DFT results

| Formula | Symmetry | Case | Theory | Result |
|---|---|---|---|---|
| L10 CoPt | No. 123 | substitutional silicon impurity at the cobalt site, on 1 of 16 sublattice sites | PBEsol+DMFT | largest lasting moment of a d shell in the paramagnet 1.358 μB; largest instantaneous moment of a d shell 1.812 μB |
| ordered Hf₀.₅Zr₀.₅O₂ | No. 7 | pair made of a substitutional lanthanum impurity at the zirconium site and a substitutional titanium impurity at the hafnium site, alloy with ordered site occupancy | PBE0 | binding energy (positive if they attract) (La_Zr(0) + Ti_Hf(0) → La_Zr–Ti_Hf(0)) 0.37 eV; binding energy (positive if they attract) (La_Zr(-1) + Ti_Hf(0) → La_Zr–Ti_Hf(-1)) 0.25 eV; binding energy (positive if they attract) (La_Zr(-1) + Ti_Hf(-1) → La_Zr–Ti_Hf(-2)) 0.04 eV; binding energy (positive if they attract) (La_Zr(-1) + Ti_Hf(-2) → La_Zr–Ti_Hf(-3)) -0.17 eV |